According to DFT (r2SCAN), Ni2ZnGa [P4/mmm, no. 123] has a colour CIELAB (L*) of 76, a colour CIELAB (a*) of 5, a colour CIELAB (b*) of 7 and a colour CIELAB (C*) of 8.